DFT results

Compound, Space group, Case, Functional, Remark, Result
P2 Rh2 Sc1, I4/mmm, -, r2SCAN meta-GGA, -, E_form -1.08 eV/atom
IrRhSi2, P21/m, -0.5% biaxial strain in the (010) plane, r2SCAN meta-GGA, -, theoretical energy gap 0.00 eV
Y2SnI2, R-3m, -, HSE06 hybrid DFT, -, theoretical energy gap 0.31 eV
Ga2 Te3 Tl2, C2/m, -, r²SCAN+rVV10, -, PDOS(EF) of thallium 6s orbitals per eV per atom of Tl 0.002; PDOS(EF) of thallium 6p orbitals per eV per atom of Tl 0.019; PDOS(EF) of gallium 4s orbitals per eV per atom of Ga 0.009; PDOS(EF) of gallium 4p orbitals per eV per atom of Ga 0.003; PDOS(EF) of tellurium 5s orbitals per eV per atom of Te 0.001; PDOS(EF) of tellurium 5p orbitals per eV per atom of Te 0.008
RuO2(110)/1L BiOCl, -, -, r²SCAN+rVV10, the sheet didn't stay whole, unrelaxed interfacial cleavage energy 0.540 J m⁻²; equilibrium interlayer distance deq 1.89 Å; WF of the contact 5.49 eV; vacuum level with the sheet relative to that without it -0.322 eV
Nb2O3, C2/c, "(100) surface, 8.2 Å film", DFT (PBEsol), -, electronic density of states near the Fermi level (within about 0.2 eV) 0.290 states/eV per atom
Cs1 H4 K1 Pd1, I-4m2, -, r2SCAN meta-GGA, -, E_hull 26 meV atom⁻¹; atomisation energy per atom 2.47 eV/atom; density 3.02 g/cm3
Ba1 N2 Si1, Cmce, n-type conduction, r²SCAN + SOC, -, peak thermoelectric power factor per relaxation time at 300 K 21 ×10¹⁰ W/(m K² s); peak thermoelectric power factor per relaxation time at 600 K 46 ×10¹⁰ W/(m K² s); peak thermoelectric power factor per relaxation time at 900 K 61 ×10¹⁰ W/(m K² s)
Au4 Ba2 Ge3 Sn1, P-4m2, -, r2SCAN meta-GGA, -, mean Bader effective charge QB of Ba 1.32 e; mean Bader effective charge QB of Au -0.81 e; mean Bader effective charge QB of Sn 0.38 e; mean Bader effective charge QB of Ge 0.07 e
Fd-3m LaMg2(111) on P41212 MgAs4(100), -, -, r²SCAN+rVV10, -, shortest nearest-neighbor distance across the interface 2.52 Å; interface dipole barrier -0.03 eV
In3 Ru2 Sc3, P-62m, "substitutional Ga impurity at the In site (Ga_In), site fraction 1/9", mTASK, -, electronic density of states near the Fermi level (within about 0.4 eV) 0.571 states/eV per atom
Cs2 O4 W1, Pnma, -, r2SCAN meta-GGA, -, rigidity modulus 6.1 GPa; E 16.6 GPa; negative ratio of transverse to axial strain 0.37; density 5.19 g/cm3; incompressibility K 21.3 GPa; universal anisotropy index A^U 6.4
Al2 As3 Ga4 P3, Pm, +3.6% [100] uniaxial strain, DFT (PBEsol), -, directionally averaged hole effective mass (harmonic mean) 0.159 m_0; strain-induced change in total energy 10.13 meV atom⁻¹; axial stress under uniaxial loading (tensile positive) 4.266 GPa
β-Ga2O3/β-Al0.75Ga1.25O3 on β-Ga2O3(010), -, -, a dielectric-dependent hybrid + SOC, this method failed a lab check: barrier for holes, valence-band offset (first layer minus the second layer) -0.00771 eV
LiZr2N3, Cmcm, -, HSE06 hybrid DFT, -, theoretical minimum direct band gap 1.35 eV; density 4.67 g/cm3; energy relative to the most stable decomposition products 110 meV atom⁻¹
BaSr2ZnO4, Cmcm, "(100) surface, ending in BaSr2ZnO4 over BaSr2ZnO4, from the bulk band edges", r2SCAN meta-GGA, -, surface electron affinity 0.64 eV